Li5CuAl2 (R3m) (spin-orbit: if heavy) was studied in anisotropic Eliashberg theory in r2SCAN, where its superconducting transition temperature from anisotropic Eliashberg theory in r2SCAN, including any correction for spin-orbit coupling equals 1.9 K.